DFT results

Hf6RhSb2 (space group P-62m)
functional: PBEsol+SOC
ħω_ph at 50% of cumulative ρ(77 K): 10 meV

LaMg7Zn5 (space group Imm2)
functional: r2SCAN meta-GGA
ħω_ph at 50% of cumulative ρ(77 K): 11 meV

Cu6ZnGa (space group P-6m2)
functional: r2SCAN meta-GGA
ħω_ph at 50% of cumulative ρ(77 K): 15 meV